PtAl₃ (Pm-3m); HSEsol; density of states N(E) averaged over approximately EF ± 0.2 eV: 0.360 states/eV per atom; mean magnitude of the group velocity on the Fermi surface: 7.861 10⁵ m/s
Cu₃Zr₄P₈ (P-4m2); r2SCAN; average imaginary part of the interband relative permittivity (800–2500 nm): 22
Pb₄RbCs₃Br₁₂ (Pm); r2SCAN; effective mass of electrons: 0.69 mₑ
melt-quenched amorphous 34.8Nb₂O₅–43.5HfO₂–10.1Ta₂O₅–11.6TiO₂ (mol%); r2SCAN+rVV10 (remark: a learned potential made the glass); mean Born effective charge of hafnium: 5.25 e; mean Born effective charge of niobium: 5.89 e; mean Born effective charge of oxygen: -2.47 e; mean Born effective charge of tantalum: 6.39 e; mean Born effective charge of titanium: 4.88 e
MnY₃O₆ (P1); r2SCAN+U; ρ: 5.18 g/cm³; formation energy ΔEcp relative to the most competing phases: 122 meV per atom
Mg₂CaAs₂ (P-3m1), T = 300 K; r2SCAN; lattice thermal conductivity: 6.9 W m⁻¹ K⁻¹; kL (no isotope scattering): 7.0 W m⁻¹ K⁻¹; phonon thermal conductivity for a grain size of 100 nm: 4.8 W m⁻¹ K⁻¹; lattice contribution to the thermal diffusivity: 4.2 mm²/s; ρc_v: 1.65 MJ/(m³ K); heat-capacity-weighted relative anharmonic linewidth (% of phonon frequency): 1.0
CdTbCsTe₃ (Cmcm); r2SCAN+rVV10; stiffness matrix element C44: 8.5 GPa; stiffness matrix element C55: 18.2 GPa; stiffness matrix element C66: 15.0 GPa
TiCo10B3 (Fm-3m); r2SCAN; saturation magnetization: 0.93 T; spin polarization of the density of states at the Fermi level: -51 %